First-principles data

YLiPo2 (R-3m) | PET-MAD-S 1.6 (machine-learned potential) | formation energy: -1.23 eV/atom
HfCu2Au2 (R-3m) | DFT (r2SCAN) | computed band gap with spin-orbit coupling: 0.00 eV
PaCu2K2S4 (C2/m) | DFT (r2SCAN) | electrons per atom (filled shells, K 3p): 6.0 | band centre from the valence band top (filled shells, K 3p): -15.60 eV | electrons per atom (filled shells, Cu 3d): 9.7 | band centre from the valence band top (filled shells, Cu 3d): -3.37 eV | electrons per atom (filled shells, Pa 6d): 2.7 | electrons per atom (filled shells, Pa 5f): 1.7
C12H14BrNO2 (P21) | r2SCAN+rVV10 | volume: 9.4 Å³/atom
Ir2Ni5V2 (P-1) | DFT (r2SCAN) | electrons per atom (filled shells, V 3d): 3.9 | band centre from the Fermi level (filled shells, V 3d): -2.40 eV | electrons per atom (filled shells, Ni 3d): 8.8 | band centre from the Fermi level (filled shells, Ni 3d): -2.05 eV | electrons per atom (filled shells, Ir 5d): 8.0 | band centre from the Fermi level (filled shells, Ir 5d): -3.83 eV
Rh5B2 (C2/c) | r2SCAN with the coupling to phonons | Sommerfeld coefficient γ in r2SCAN: 25.56 mJ/(mol K²)
ordered Hf0.5Zr0.5VGe (I4mm), lattice parameters set to HfZrNb2Ge2 values | MACE-MPA-0 (machine-learned potential) (remark: without LO-TO splitting) | highest zone-center phonon frequency: 242 cm-1
C15 Zn2Zr(110) slab (Fd-3m) | DFT (r2SCAN) | work function: 4.21 eV
B3NP2 (Imm2) | DFT-PBEsol (remark: doubtful) | static dielectric constant: 9.8
ZrTeS4 (Pmn21) | r2SCAN+rVV10 (remark: has imaginary modes) | most imaginary phonon frequency: -51 cm-1 | highest phonon frequency: 329 cm-1
Nb13CuO33 (C2/m), self-trapped hole polaron | DFT (r2SCAN) (remark: By its imaginary polar vibration the perfect crystal would distort at 0 K, and these numbers are for the undistorted form) | trapping energy: 0.36 eV | level above valence band: 0.89 eV | distortion energy: 0.53 eV | hopping barrier: 0.06 eV
Al4CuAg2 (R3m), (0001) in-plane biaxial strain of -1% | DFT-PBEsol (remark: doubtful) | density of states within about 0.2 eV of the Fermi level: 0.284 states/eV per atom
AuMgAs (P63/mmc) | DFT (r2SCAN) | computed band gap with spin-orbit coupling: 0.00 eV
Ga8Pd3Tb3(110) slab (Cmcm) | DFT (r2SCAN) | surface energy: 1.33 J/m2
Ga2CuPr (Cmcm) | DFT (r2SCAN) | density: 7.26 g/cm³ | energy above competing phases: 9 meV/atom | states at Fermi level: 0.51 per eV per atom
In2Ca3As4 (C2/m) | hybrid DFT (HSE06) | computed band gap: 0.86 eV
LuK2IO6 (Fm-3m) | DFT (r2SCAN) | highest NQR line (O): 2.76 MHz
Zn2Pt3PdSc4 (Cm) | MACE-MPA-0 (machine-learned potential) | bulk modulus: 107 GPa
CoSrF5 (P21/c) | r2SCAN+U | net magnetic moment: 0.00 μB/atom
PrPdSn (P-62m) | SevenNet-l3i5 (machine-learned potential) | formation energy: -0.91 eV/atom
ZrCa5BaO8 (Immm), lattice parameters set to BaSr5ZrO8 values | DFT-PBEsol (remark: doubtful) | hole mass (harmonic mean over directions): 1.107 m_e
α-disodium disulfide (P-62m), electron transport | r2SCAN + SOC (remark: The undoped crystal's own electrons and holes change the coefficient by 10 μV/K or more up to 10¹⁸ per cm³ at 900 K, and the second set's often at heavier doping and lower temperature too. Those values hang on the gap, and on giving electrons and holes the same relaxation time. r2SCAN usually makes a gap too narrow. HSE06 gives these bands a gap of 1.89 eV) | Seebeck coefficient at 900 K (doping 1e+18 per cm³): -703 μV/K | Seebeck coefficient at 900 K (doping 1e+19 per cm³): -520 μV/K | Seebeck coefficient at 900 K (doping 1e+20 per cm³): -327 μV/K | Seebeck coefficient at 900 K (doping 1e+21 per cm³): -152 μV/K
TiCsO6Br (P312) | DFT-PBEsol | computed smallest direct gap: 1.102 eV
cuprous ferrite (Pc) | r2SCAN+U | formation energy: -1.13 eV/atom; vs experiment: CuFeO2 (R-3m): formation enthalpy -127.3 kcal/mol (single crystal, 298 K)